LaYAl2O6 in Imm2, No. 44; DFT (r2SCAN); ρ_calc 5.94 g/cm^3; crystal binding energy relative to isolated atoms 6.83 eV atom⁻¹
CdV2O4 in Fd-3m; DFT (PBE); ρ_calc 5.58 g/cm^3; formation energy with respect to competing phases 131 meV atom⁻¹; crystal binding energy relative to isolated atoms 5.32 eV atom⁻¹ [lab value: density 5500 kg/m³]